DFT results

[r²SCAN+U] BaLa₂MnO₆ (P2₁): conventional cell volume (Z = 2) = 289.8 Å³, volume per atom = 14.49 Å³
[PBE] niobium disulfide (NbS₂) (R3m): cell volume (hexagonal axes, 9 atoms) = 199.3 Å³